## Bi₂Si₃O₉ (P6₃/m)
PET-OMAD-S (machine-learned potential) results
cell volume V (Z = 2): 384.6 Å³
volume per atom: 13.74 Å³

## Ag₃Ga₃SiSe₈ (P4̄)
r²SCAN+rVV10 results
cell volume V: 370.8 Å³
number of atoms in the cell: 15
volume per atom: 24.72 Å³

## AsBi5 (Cm)
HSE06+D3(BJ) results
cell volume V: 371.7 Å³
number of formula units Z: 2

## Sc₃SiC (P4/mbm)
r²SCAN results
cell volume V: 172.6 Å³
number of atoms in the cell: 10

## Sc4IrCuAl2 (R-3m)
PBE results
cell volume V (hexagonal axes): 437.1 Å³
number of atoms in the cell: 24

## NbWC (P3m1)
PET-MAD-S 1.6 (machine-learned potential) results
cell volume V (3 atoms): 39.56 Å³

## BiSeBr (P21/m)
SevenNet-0+D3(BJ) (machine-learned potential) results
remark: doubtful: it relaxed to a cell whose proportions differ from the given one's by over 8%
cell volume V: 184.2 Å³
number of atoms in the cell: 6

## La₂NiZnC (P4/mmm)
r²SCAN results
cell volume V: 105.7 Å³
number of atoms in the cell: 5

## Ge2BC2 (I4/mmm)
PET-MAD-S 1.6 (machine-learned potential) results
cell volume V (10 atoms): 121.4 Å³
volume per atom: 12.14 Å³

## Y₂Lu₂SO₅ (C2)
r²SCAN results
cell volume V (Z = 2): 315.9 Å³

## AlGeSbO₆ (P4₂nm)
r²SCAN+rVV10 results
cell volume V (18 atoms): 176.6 Å³

## Mo₂H (C2/m)
HSEsol results
cell volume V (6 atoms): 65.08 Å³
volume per atom: 10.85 Å³

## CrRh4NiAl2 (P4/mmm)
BEEF-vdW results
cell volume V: 108.6 Å³
number of formula units Z: 1

## Sc₂Fe₂N₃Cl₃ (P6̄m2)
PBE results
remark: not the ground state
cell volume V: 159.4 Å³
number of formula units Z: 1

## Fe₃₁Cu (Fm3̄m)
r²SCAN results
cell volume V (Z = 4): 1503 Å³

## AlPd2 (I4/mmm)
PET-OMAD-S (machine-learned potential) results
cell volume V: 84.59 Å³
number of formula units Z: 2
volume per atom: 14.10 Å³

## LaScSb₂O₆ (R3m)
SevenNet-0+D3(BJ) (machine-learned potential) results
cell volume V (hexagonal axes, 30 atoms): 537.0 Å³

## C₁₂H₁₂FeN₁₀O₂ (P2₁/c)
r²SCAN+rVV10 results
cell volume V (Z = 2): 671.9 Å³

## germanium difluoride (Pnma)
r²SCAN+D4 results
cell volume V: 189.2 Å³
number of formula units Z: 4

## TiTaCu₂ (Pmmm)
PET-OMat-S (machine-learned potential) results
cell volume V: 58.75 Å³
number of atoms in the cell: 4

## manganese iodide (Ibam)
r²SCAN+rVV10 results
cell volume V: 464.4 Å³
number of formula units Z: 4

## V₂PtGa (P4/mmm)
MS-PBEl results
cell volume V: 55.58 Å³
number of atoms in the cell: 4

## SiGe (P6₃/mmc)
PBEsol results
cell volume V: 70.34 Å³
number of atoms in the cell: 4

## CsKAs (R3̄m)
r²SCAN results
cell volume V (hexagonal axes): 689.9 Å³
number of formula units Z: 6
volume per atom: 38.33 Å³